Simulation summary

Q: What does r2SCAN+D4 give for Bi3O4Cl (space group P4/mmm) (on the lattice of Bi3O4Br)?
A: The ε_s is 44.